r2SCAN predicts that Ge3 La2 Pt3 Th1 in Amm2 has a conventional cell volume (18 atoms) of 408.6 Å³.
r²SCAN+D4 predicts that P2 S8 in P1 has a volume of the conventional unit cell of 242.9 Å³ and a number of atoms in the cell of 10.
PBEsol predicts that Nb1 Ta1 V4 in F-43m has a volume of the conventional unit cell of 351.9 Å³ and a number of atoms in the cell of 24.
HSE06 predicts that Cu2 In4 Ni1 in R-3m has a cell volume (hexagonal axes, 21 atoms) of 411.6 Å³.
r2SCAN gives Cd3 Mg1 O4 in Cmmm a volume of the conventional unit cell of 196.8 Å³ and a number of formula units Z of 2.
WC gives Al1 Ca3 in Pm-3m a unit cell volume of 123.3 Å³, a number of formula units Z of 1 and a volume per atom of 30.83 Å³.
r2SCAN predicts that Ge1 Si5 in Imm2 has a volume of the conventional unit cell (12 atoms) of 246.0 Å³.
PET-OMat-S+D3(BJ) (machine-learned potential) predicts that Hf1 S4 Zr1 in C2/m has a unit-cell volume of 259.9 Å³, a number of formula units Z of 2 and a volume per atom of 21.66 Å³.
r2SCAN gives Ca1 O6 Ta2 in C2/m a unit-cell volume of 247.5 Å³, a number of atoms in the cell of 18 and a volume per atom of 13.75 Å³.
r²SCAN+U gives Ba1 O6 Ti1 U1 in P21/c a unit cell volume (36 atoms) of 557.6 Å³.
r2SCAN predicts that Cd3 S1 Se1 Te1 in Cm has a conventional cell volume of 354.8 Å³ and a number of atoms in the cell of 12.
PBE predicts that CdMnTe2 in R3m (remark: not the ground state) has a conventional cell volume (hexagonal axes) of 409.0 Å³ and a number of formula units Z of 3.